The (105) surface of ZnNi4O5 (Immm) (ending in ZnNi4O5 over ZnNi4O5, from the bulk band edges) was studied in DFT-HSE06, where its surface electron affinity (EA) equals 1.76 eV.
Within MACE-MPA-0 (machine-learned potential), B2 AlIr (biaxially strained by +1.5% in the (110) plane) is found to have an energy difference ΔE with respect to the unstrained lattice of 7.908 meV atom⁻¹ and a ⟨σ∥⟩ (tension positive) of 5.940 GPa.